Simulation summary

triclinic NpMoO4(OH)2 (P-1); r2SCAN+U; total spin moment per formula unit: 3.0 μB
orthorhombic Cu3ZnO4 (Imm2); DFT (PBE) (remark: another spin order may be lower); total spin moment per formula unit: 0.98 μB